With r2SCAN, we obtain for HfSc₅ (Amm2, #38) (remark: metallic, and in good metals electrons carry most of the heat) a bulk over shear modulus of 1.68, a longitudinal sound speed of 4.99 km/s, a transverse sound speed of 2.88 km/s, a mean sound speed of 3.20 km/s, a Debye temperature of 329 K and a minimum lattice thermal conductivity of 0.71 W/(m K). Calculations on AlCu₇Zn₂ (Cmmm, #65) with r2SCAN yield an energy of formation of -0.1 eV/atom.